Computed values

| formula | space group | functional | reflectivity (450 nm) [%] | reflectivity (550 nm) [%] | reflectivity (633 nm) [%] | reflectivity (650 nm) [%] |
|---|---|---|---|---|---|---|
| Mn4TaZn | F-43m, No. 216 | r2SCAN meta-GGA | 58 | 63 | 65 | 65 |
| La2Se4Y | Cmcm, No. 63 | r²SCAN+rVV10 | 23 | 20 | 18 | 18 |
| Cr3VW4 | P4/mmm, No. 123 | r2SCAN meta-GGA | 57 | 57 | 57 | 57 |
| B2ErOs | Pnma, No. 62 | r2SCAN meta-GGA | 46 | 47 | 49 | 49 |
| CuNiPdSb | F-43m, No. 216 | r2SCAN meta-GGA | 49 | 42 | 34 | 36 |
| Ga2NiPtSr | P4/nmm, No. 129 | r2SCAN meta-GGA | 58 | 61 | 65 | 66 |
| Au4PdSn | C2/m, No. 12 | r2SCAN meta-GGA | 57 | 59 | 64 | 65 |
| Se8Sn3Te | R-3m, No. 166 | r²SCAN+rVV10 | 42 | 37 | 35 | 35 |